Simulation summary

Co6MnO8 (cobalt manganese oxide) (space group R-3m)
functional: MACE-MPA-0 (machine-learned potential)
remark: doubtful
cell volume (hexagonal axes, Z = 3): 475.9 Å³
volume per atom: 10.58 Å³

intermetallic HfTi2Au (space group P4/mmm)
functional: HISS
unit cell volume: 73.55 Å³
number of atoms in the cell: 4
volume per atom: 18.39 Å³

CsErS2 (space group P63/mmc)
functional: PET-OMat-S (machine-learned potential)
remark: not the ground state
unit cell volume: 230.2 Å³
number of atoms in the cell: 8

Cd4STe3 (space group P-43m)
functional: Stillinger-Weber (force field)
volume of the conventional unit cell: 252.1 Å³
number of atoms in the cell: 8

Cu2O4Si (space group I-42d)
functional: r²SCAN+U
unit cell volume (28 atoms): 313.0 Å³
volume per atom: 11.18 Å³

AlB3P4 (space group P-43m)
functional: revPBE+D3
unit-cell volume: 110.8 Å³
number of formula units Z: 1

AsIn2Sb (space group Pmm2)
functional: PET-OMAD-S+D3(BJ) (machine-learned potential)
volume of the unit cell: 363.2 Å³
number of formula units Z: 3
volume per atom: 30.27 Å³

C5Mo3Si3 (space group Cm)
functional: PET-OMat-S (machine-learned potential)
cell volume V: 230.8 Å³
number of formula units Z: 2

CuTaNbS4 (copper tantalum niobium sulfide) (space group P3m1)
functional: r2SCAN meta-GGA
unit-cell volume (Z = 1): 127.3 Å³
volume per atom: 18.18 Å³

Ga4N2PSb (space group Amm2)
functional: WC
cell volume: 279.2 Å³
number of atoms in the cell: 16
volume per atom: 17.45 Å³

intermetallic WV2Ru5 (space group Fmm2)
functional: r²SCAN+SOC
unit cell volume (32 atoms): 442.9 Å³

AlAs2Ga4Sb3 (space group Imm2)
functional: DFT (PBEsol)
unit-cell volume (20 atoms): 524.3 Å³